Calculated properties

[HSE06] NiGe in Pmmn: volume of the unit cell = 51.49 Å³, number of formula units Z = 2, volume per atom = 12.87 Å³
[LDA+U] TiO2(B) in C2/m: unit cell volume = 285.4 Å³, number of formula units Z = 8, volume per atom = 11.89 Å³
[r2SCAN] Cs4BiSb3 in P2_1: cell volume (16 atoms) = 787.2 Å³, volume per atom = 49.20 Å³
[r2SCAN] CaIrF6·2H2O in P2_1/c: cell volume (Z = 4) = 599.2 Å³
[r2SCAN] BaAu12Al6 in R-3m: unit cell volume (hexagonal axes) = 1082 Å³, number of atoms in the cell = 57, volume per atom = 18.99 Å³
[PET-MAD-S 1.6 (machine-learned potential)] LaZn3Si2 in P6/mmm: unit cell volume = 108.7 Å³, number of atoms in the cell = 6
[PBEsol] AuSbSe2 in R-3m: volume of the unit cell (hexagonal axes, Z = 3) = 267.9 Å³, volume per atom = 22.32 Å³
[LDA] CaBi2Pb in P4/mmm: conventional cell volume = 113.9 Å³, number of atoms in the cell = 4, volume per atom = 28.48 Å³
[SCAN] LiScS2 in P-3m1: unit-cell volume (4 atoms) = 72.24 Å³
[r2SCAN] Ti3TaC4 in Pm-3m: volume of the conventional unit cell (8 atoms) = 83.20 Å³
[r2SCAN] C49 HfSi2 in Cmcm: conventional cell volume (Z = 4) = 194.2 Å³, volume per atom = 16.19 Å³
[r2SCAN] FePd3 in I4/mmm: cell volume V = 115.1 Å³, number of atoms in the cell = 8
[PBEsol] PdTe5 in Cmmm: unit cell volume (12 atoms) = 341.7 Å³
[r2SCAN] CsBr3 in Pnma: unit-cell volume (16 atoms) = 646.0 Å³
[PBEsol] MgBi2O4 in C2/m: unit-cell volume (Z = 2) = 198.1 Å³
[PBEsol] Ir3Ag2Cu2 in I4mm: unit cell volume = 197.2 Å³, number of atoms in the cell = 14
[PBEsol] Cs2Ag2Si3C in Pmm2: unit-cell volume (8 atoms) = 342.5 Å³
[PET-OMAD-S (machine-learned potential)] Sn3Ge in Cc: unit cell volume = 455.9 Å³, number of formula units Z = 4
[LDA] CaSnC2O6 in R-3: unit cell volume (hexagonal axes) = 375.4 Å³, number of atoms in the cell = 30
[r²SCAN+rVV10] CsK2P in Fm-3m: unit-cell volume (16 atoms) = 519.7 Å³
[Stillinger-Weber (force field)] Hg2Zn2S3Se in P3m1: unit cell volume (8 atoms) = 186.0 Å³
[r²SCAN+rVV10] Cs3PtF in Pm-3m: cell volume (Z = 1) = 173.8 Å³, volume per atom = 34.76 Å³
[OFR2] MgZn2Ga3 in Cmmm: conventional cell volume = 194.6 Å³, number of formula units Z = 2, volume per atom = 16.22 Å³
[r²SCAN+D3(BJ)] PtSe2 in R-3m: unit cell volume (hexagonal axes) = 202.6 Å³, number of atoms in the cell = 9
[r²SCAN+D4] Sc3SbO6 in P-3: volume of the unit cell (20 atoms) = 277.6 Å³
[rVV10] MoZr3STe7 in P3m1: unit cell volume = 346.6 Å³, number of atoms in the cell = 12
[r²SCAN+U] Ba2Cu2CmNbO8 in P4/mmm: cell volume (14 atoms) = 187.7 Å³
[PET-OMat-S (machine-learned potential)] MgZrN2 in Pnma: unit cell volume (16 atoms) = 215.4 Å³
[LDA] AlInGa2O4F4 in Amm2: volume of the unit cell = 280.8 Å³, number of formula units Z = 2
[rev-vdW-DF2] Ge2VSbTe5 in P3m1: unit cell volume (Z = 1) = 249.8 Å³
[r²SCAN+rVV10] LiBC in P6_3/mmc: cell volume V (Z = 2) = 45.36 Å³
[PBEsol] CeCuOTe in P4/nmm: volume of the unit cell = 149.8 Å³, number of formula units Z = 2, volume per atom = 18.73 Å³